First-principles data

InLaCa3O4 (No. 107)
functional: r²SCAN
ratio of the second-greatest to the greatest of the three principal plasma energies: 1
share of sunlight that a flat surface absorbs: 65 %
transmittance of daylight through a film 10 nm thick: 70 %
plasmonic quality −ε1/ε2 at 633 nm: 0.00
reflectance at 633 nm: 36 %
contrast of the reflectance between polarisations at 633 nm: 19 points

SnAl3Ca2 (No. 166)
functional: r²SCAN
ratio of the second-greatest to the greatest of the three principal plasma energies: 0.97
share of sunlight that a flat surface absorbs: 35 %
transmittance of daylight through a film 200 nm thick: 0.00 %
plasmonic quality −ε1/ε2 at 555 nm: 0.38
reflectance at 555 nm: 58 %
contrast of the reflectance between polarisations at 555 nm: 13 points